Simulation summary

When CaPt2Au4 (space group I4/mmm, no. 139) (uniaxial strain ∥ [110]: -2.4%) is calculated with r2SCAN, the unit cell dimension a is 6.835 Å, the lattice constant c is 5.515 Å, the crystal density is 15.71 g/cm^3, the mean distance to the closest neighbouring atom is 2.778 Å, the min. Pt–1NN distance is 2.757 Å and the longest Pt–X distance (X = first-shell neighbor) is 2.853 Å.
We ran HSE06 on PbCd3SSe3 (space group P3m1) and found that its unit cell dimension a is 4.324 Å, its lattice constant c is 15.02 Å, its crystal density is 5.553 g/cm^3 and its mean distance to the closest neighbouring atom is 2.667 Å.
We ran r2SCAN on YInAl2N4 (space group I-4) and found that its unit cell dimension a is 4.847 Å, its lattice constant c is 9.012 Å, its crystal density is 4.921 g/cm^3, its mean distance to the closest neighbouring atom is 1.981 Å, its min. Y–1NN distance is 2.246 Å and its longest Y–X distance (X = first-shell neighbor) is 2.246 Å.
We ran r2SCAN on Cu-site Sc (Sc_Cu) (site 2 of 2) in kesterite Cu2ZnGeTe4 (substituted fraction x = 1/8) and found that its unit cell dimension a is 6.094 Å, its lattice constant c is 12.15 Å, its ⟨d⟩ from the doped site to its 4 NNs is 2.781 Å and its volumetric strain based on volume per atom is 3.651 %.
When NbVAu2 (space group P4/mmm) is calculated with r2SCAN, the unit cell dimension a is 2.803 Å, the lattice constant c is 4.156 Å, the crystal density is 13.67 g/cm^3, the mean distance to the closest neighbouring atom is 2.803 Å, the mean nearest-neighbour (NN) distance of niobium for a coordination number of 12 is 2.849 Å and the mean nearest-neighbour (NN) distance of vanadium for a coordination number of 12 is 2.849 Å.
When Li3Bi (Fm-3m) is measured, the density is 5.06 g/cm³. When Li3Bi (space group Immm) is calculated with PBEsol, the unit cell dimension a is 4.701 Å, the lattice parameter b is 4.703 Å, the lattice constant c is 6.636 Å, the crystal density is 5.202 g/cm^3, the mean distance to the closest neighbouring atom is 2.877 Å and the mean nearest-neighbour (NN) distance of bismuth for a coordination number of 8 is 2.877 Å.
In experiments on unstrained Ni2B (CuAl2 type, I4/mcm), a = 4.99, c = 4.244 Å. In experiments on unstrained Ni2B (tetragonal, I4/mcm), the density is 8.05 g/cm³ (theoretical density from lattice). We ran r2SCAN on Ni2B (space group I4/mcm) (-1.2% uniaxial strain along [001]) and found that its unit cell dimension a is 4.944 Å, its lattice constant c is 4.163 Å, its crystal density is 8.367 g/cm^3, its mean distance to the closest neighbouring atom is 2.103 Å, its min. Ni–1NN distance is 2.114 Å and its longest Ni–X distance (X = first-shell neighbor) is 2.663 Å.
Measurements on GaMo4S8 (F-43m) find a = 9.73 Å (single crystal, X-ray diffraction). When cubic GaMo4S8 is calculated with vdW-DF3-opt2, the unit cell dimension a is 9.735 Å.
We ran r2SCAN on Nb-site W (W_Nb) (14-fold site) in Nb8N (space group P42/mnm, no. 136) (substituted fraction x = 1/32) and found that its unit cell dimension a is 9.589 Å, its lattice constant c is 3.261 Å, its average distance from the dopant site to its nearest neighbor is 2.043 Å and its volumetric strain based on volume per atom is -0.382 %.
We ran PBEsol on Co2NiCu2 (space group I4mm, no. 107) and found that its unit cell dimension a is 2.448 Å, its lattice constant c is 17.99 Å, its crystal density is 9.351 g/cm^3, its mean distance to the closest neighbouring atom is 2.433 Å and its separation of the closest pair of atoms is 2.409 Å.
Experimentally, CdSe (P63mc) has a = 4.3 Å (hexagonal, point group 6mm, single crystal). We ran r2SCAN on wurtzite cadmium selenide and found that its unit cell dimension a is 4.339 Å and its lattice constant c is 7.071 Å.
When Zn substituting for Al in Co2FeAl (space group Fm-3m) (1 in 8) is calculated with r2SCAN, the unit cell dimension a is 5.659 Å, the ⟨d⟩ from the doped site to its 8 NNs is 2.461 Å and the volumetric strain based on volume per atom is -0.001 %.
When Rh2ZnIn (space group P4/mmm, no. 123) (+1% (110) biaxial strain) is calculated with r2SCAN, the unit cell dimension a is 3.108 Å, the lattice constant c is 6.217 Å, the crystal density is 10.67 g/cm^3, the mean distance to the closest neighbouring atom is 2.648 Å, the min. In–1NN distance is 2.735 Å and the longest In–X distance (X = first-shell neighbor) is 3.108 Å.
When InPS3 (space group Immm) is calculated with r2SCAN, the unit cell dimension a is 7.022 Å, the lattice parameter b is 7.892 Å, the lattice constant c is 8.984 Å, the crystal density is 3.228 g/cm^3, the mean distance to the closest neighbouring atom is 2.269 Å and the mean nearest-neighbour (NN) distance of indium for a coordination number of 13 is 3.535 Å.
In experiments on CoI2 (P-3m1), a = 3.96, c = 6.65 Å (CdI2 type). We ran PBE on α-cobalt(II) iodide (space group P-3m1, no. 164) and found that its unit cell dimension a is 3.903 Å and its lattice constant c is 7.301 Å.
We ran PBEsol on Ga3NP2 (space group Imm2, no. 44) (-0.8% (001) biaxial strain) and found that its unit cell dimension a is 3.596 Å, its lattice parameter b is 10.85 Å, its lattice constant c is 5.125 Å, its crystal density is 4.738 g/cm^3, its mean distance to the closest neighbouring atom is 2.093 Å and its min. Ga–1NN distance is 1.956 Å.